Compound & Space group & Case & Functional & γ [mJ/(mol K²)] \\
\hline
TiW2MoCo8 & P3m1 & - & PBEsol+DMFT & 80.47 \\
Hf4Ru5Zn & P4/mmm & at 15 GPa & PBEsol+DMFT & 8.99 \\
VTiSeTe$_{3}$ & P3m1 & - & PBEsol+DMFT & 24.366 \\
V$_{5}$Te$_{2}$ & I4/mmm & - & PBEsol+DMFT & 25.109 \\